Simulation summary

C2HfNb in No. 123 | DFT-PBE | formation energy from the elements: -0.84 eV per atom
Cs2I3Na in No. 62 | HSEsol | calculated energy band gap: 4.63 eV
Dy2SiPo in R-3m | DFT-r2SCAN (remark: 4f moments left out) | total magnetic moment per atom: 0.00 Bohr magnetons per atom
Cs2I6SbTl in No. 12 | r²SCAN+rVV10 | average volume per atom: 47.4 Å^3/atom
Be2H7La in No. 8 | DFT-PBEsol | formation energy from the elements: -0.31 eV per atom
GaIn3N4 in No. 166 | DFT-r2SCAN | average volume per atom: 11.9 Å^3/atom
PdPtSr6 in No. 225 | DFT-PBE | formation energy from the elements: -0.28 eV per atom
Al2NbTi in No. 139 | DFT-PBEsol | lowest optical phonon frequency at Γ (imaginary shown as negative): 161.8 1/cm | phonon resistivity ρ_ph perpendicular to c at T = 300 K: 25.17 uOhm cm | phonon-induced electrical resistivity in the c direction at 300 K: 23.99 uOhm cm | electron-phonon coupling strength λ: 0.554 | 300 K electron mean free path: 5.266 nm
chlorine cyanide in No. 59 | rev-vdW-DF2 | formation energy from the elements: 0.31 eV per atom
Ba2HfO4 in No. 139 | DFT-r2SCAN | calculated energy band gap: 3.84 eV
CaMg2Sb2 in No. 164, -1.5% equibiaxial strain in (0001) | WC | hole effective mass (harmonic mean over directions): 0.227 m_0
CaMg2I6 in C2/m | DFT (LDA) | hole effective mass (harmonic mean over directions): 0.620 m_0